1. Pd2LaSiP (#107): DFT-r2SCAN interband ε2 (3 eV) 10, interband ε2 (5 eV) 8.4
2. Ca2AuGa3 (Fmmm): DFT-r2SCAN interband ε2 (0.5 eV) 35, interband ε2 (0.75 eV) 22, interband ε2 (1 eV) 22, interband ε2 (1.25 eV) 18, interband ε2 (1.5 eV) 17, interband ε2 (2 eV) 18
3. PdBaSb2 (#63): r2SCAN+rVV10 interband ε2 (3 eV) 10, interband ε2 (5 eV) 7.5
4. In2AuPd9 (#123): DFT-r2SCAN interband ε2 (0.5 eV) 144, interband ε2 (0.75 eV) 64, interband ε2 (1 eV) 38, interband ε2 (1.25 eV) 29, interband ε2 (1.5 eV) 23, interband ε2 (2 eV) 17
5. ZrNiIr2 (P4/mmm): DFT-r2SCAN interband ε2 (0.5 eV) 44, interband ε2 (0.75 eV) 52, interband ε2 (1 eV) 37, interband ε2 (1.25 eV) 29, interband ε2 (1.5 eV) 28, interband ε2 (2 eV) 23
6. ZnNi4Sb (#12): DFT-r2SCAN interband ε2 (3 eV) 8.3, interband ε2 (5 eV) 9.1
7. GaSc4AsSe2 (#10): DFT-r2SCAN interband ε2 (3 eV) 9.2, interband ε2 (5 eV) 8.0
8. NiCoB2 (#38): DFT-r2SCAN interband ε2 (3 eV) 12, interband ε2 (5 eV) 9.4
9. Y3Pt2Au (Cmmm): DFT-r2SCAN interband ε2 (0.5 eV) 36, interband ε2 (0.75 eV) 13, interband ε2 (1 eV) 8.4, interband ε2 (1.25 eV) 7.2, interband ε2 (1.5 eV) 5.6, interband ε2 (2 eV) 7.6
10. PdRu2Ta (#123): DFT-r2SCAN interband ε2 (0.5 eV) 59, interband ε2 (0.75 eV) 39, interband ε2 (1 eV) 37, interband ε2 (1.25 eV) 27, interband ε2 (1.5 eV) 29, interband ε2 (2 eV) 40
11. AgNiMg4 (#123): DFT-r2SCAN interband ε2 (3 eV) 8.4, interband ε2 (5 eV) 2.3
12. Al4Au3CuCa2 (#115): DFT-r2SCAN interband ε2 (3 eV) 5.9, interband ε2 (5 eV) 6.0
13. SrRhSn3 (I4mm): DFT-r2SCAN interband ε2 (0.5 eV) 51, interband ε2 (0.75 eV) 43, interband ε2 (1 eV) 61, interband ε2 (1.25 eV) 36, interband ε2 (1.5 eV) 18, interband ε2 (2 eV) 15
14. Sc5Pt6Sn (Immm): DFT-r2SCAN interband ε2 (3 eV) 7.0, interband ε2 (5 eV) 14
15. SnLa3O (#12): r2SCAN+rVV10 interband ε2 (0.5 eV) 48, interband ε2 (0.75 eV) 32, interband ε2 (1 eV) 21, interband ε2 (1.25 eV) 19, interband ε2 (1.5 eV) 15, interband ε2 (2 eV) 12
16. Y3Se2S2 (#12): r2SCAN+rVV10 interband ε2 (3 eV) 0.75, interband ε2 (5 eV) 5.7
17. ordered Ba0.5Sr2.5Bi2 (#12): r2SCAN+rVV10 interband ε2 (3 eV) 12, interband ε2 (5 eV) 7.1
18. Pd8CaBaB2 (#191): DFT-r2SCAN interband ε2 (0.5 eV) 64, interband ε2 (0.75 eV) 48, interband ε2 (1 eV) 31, interband ε2 (1.25 eV) 22, interband ε2 (1.5 eV) 22, interband ε2 (2 eV) 17
19. Pt4La2Sb3As (#115): DFT-r2SCAN interband ε2 (3 eV) 11, interband ε2 (5 eV) 7.9
20. AlZn2Mg3 (#227): DFT-r2SCAN interband ε2 (0.5 eV) 193, interband ε2 (0.75 eV) 95, interband ε2 (1 eV) 69, interband ε2 (1.25 eV) 55, interband ε2 (1.5 eV) 45, interband ε2 (2 eV) 25
21. Mg2Yb (#194): DFT-r2SCAN interband ε2 (0.5 eV) 156, interband ε2 (0.75 eV) 75, interband ε2 (1 eV) 46, interband ε2 (1.25 eV) 27, interband ε2 (1.5 eV) 15, interband ε2 (2 eV) 5.7
22. In3AgSr2 (#8): DFT-r2SCAN interband ε2 (0.5 eV) 27, interband ε2 (0.75 eV) 33, interband ε2 (1 eV) 27, interband ε2 (1.25 eV) 23, interband ε2 (1.5 eV) 25, interband ε2 (2 eV) 23
23. LaScGa4 (P6/mmm): DFT-r2SCAN interband ε2 (3 eV) 16, interband ε2 (5 eV) 8.9
24. PaPdBa2O6 (#123): DFT-r2SCAN interband ε2 (3 eV) 0.80, interband ε2 (5 eV) 3.7
25. tantalum diselenide (#166): r2SCAN+rVV10 interband ε2 (3 eV) 3.0, interband ε2 (5 eV) 9.9
26. Be5Rh6As (#65): DFT-r2SCAN interband ε2 (3 eV) 15, interband ε2 (5 eV) 6.2
27. ordered Ta0.1Nb0.9 (#123): DFT-r2SCAN interband ε2 (3 eV) 19, interband ε2 (5 eV) 22
28. SrCuSn3 (I4mm): DFT-r2SCAN interband ε2 (0.5 eV) 46, interband ε2 (0.75 eV) 40, interband ε2 (1 eV) 27, interband ε2 (1.25 eV) 20, interband ε2 (1.5 eV) 25, interband ε2 (2 eV) 24
29. SmRhIn2 (Cmcm): DFT-r2SCAN interband ε2 (3 eV) 16, interband ε2 (5 eV) 8.3
30. CaMg4Sn2 (P42/mnm): DFT-r2SCAN interband ε2 (3 eV) 17, interband ε2 (5 eV) 4.2
31. HoNi4Au (F-43m): DFT-r2SCAN interband ε2 (3 eV) 8.1, interband ε2 (5 eV) 6.3
32. Y4GeTe4 (#12): r2SCAN+rVV10 interband ε2 (0.5 eV) 0.00, interband ε2 (0.75 eV) 1.9, interband ε2 (1 eV) 4.2, interband ε2 (1.25 eV) 6.4, interband ε2 (1.5 eV) 7.1, interband ε2 (2 eV) 9.5